{"compound": "TaSn3Se5Te3", "space_group": "No. 6", "method": "LDA", "cell volume V (Z = 1) [Å³]": 318.8}
{"compound": "Na6TaNbO16", "space_group": "No. 5", "method": "SevenNet-l3i5 (machine-learned potential)", "cell volume V [Å³]": 649.5, "number of atoms in the cell": 48}